DFT results

| Formula | Space group | Theory | Remark | Total spin moment per formula unit [μB] |
|---|---|---|---|---|
| BaEu₄Li | P4/mmm | DFT (r2SCAN) | another spin order may be lower | 32.00 |
| HgCdB₄O₈ | P4̄ | DFT (r2SCAN) | - | 0.00 |
| Cs2BaHg2F4 | C2/m | r²SCAN+rVV10 | - | 0.00 |
| Sr₂Ir₃O₈ | C2/m | DFT (r2SCAN) | - | 0.00 |
| PbCrO₃ | R3c | r²SCAN+U+rVV10 | - | 2.11 |
| paraelectric hexagonal YGaO₃ | - | DFT (r2SCAN) | - | 0.00 |
| Na2NiO2 | P-3m1 | DFT (r2SCAN) | another spin order may be lower | 1.54 |
| L12 Pt₃Ag | - | DFT (r2SCAN) | - | 0.00 |
| SrCu2Al | P63/mmc | DFT (r2SCAN) | - | 0.00 |
| Ruddlesden-Popper Sr₂TiO₄ | I4/mmm | hybrid DFT (HSE06) | - | 0.00 |
| GdOs₂Pd₂B₄ | P4₂ | PBE+U | another spin order may be lower | 7.1 |
| KCdP | P63/mmc | DFT (r2SCAN) | - | 0.00 |
| Co2TiGa | Fm-3m | B3LYP | in its own antiferromagnetic order | 0.00 |
| Sr₂YInTe₄ | C2/m | DFT (r2SCAN) | - | 0.00 |
| kurnakovite (MgB₃O₃(OH)₅·5H₂O) | - | r²SCAN+rVV10 | - | 0.00 |
| GdLuCo₂Si₂ | Imma | LDA+U | another spin order may be lower | 7.42 |